Simulation summary

Compound; Symmetry; Functional; Result
Ni3VTe2Se2; Cmm2; r²SCAN + SOC; orbital moments (spins along c, V) -0.022 μB
Fe2CoSnC; Cmmm; r²SCAN + SOC; orbital moments (spins along b, Fe) 0.047 μB
LaFeNi3Cu; P-6m2; r²SCAN + SOC; "orbital moments (spins along c, Ni) 0.029 μB; orbital moments (spins along a, Ni) 0.034 μB"
LaCo2Ge2; I4/mmm; r²SCAN + SOC; "orbital moments (spins along [1 −1 0], Co) 0.071 μB; orbital moments (spins along [110], Co) 0.055 μB"
CrO(OH); R3m; r²SCAN + SOC; orbital moments (spins along b, Cr) -0.023 μB
Pd2NiAl; Fmmm; r²SCAN + SOC; orbital moments (spins along b, Ni) 0.043 μB
ScCo4Sn; F-43m; r²SCAN + SOC; "orbital moments (spins along a, Sc) -0.011 μB; orbital moments (spins along a, Co) 0.088 μB; orbital moments (spins along a, Sn) -0.003 μB"
FeNiPt2; P4/mmm; r²SCAN + SOC; orbital moments (spins along c, Ni) 0.067 μB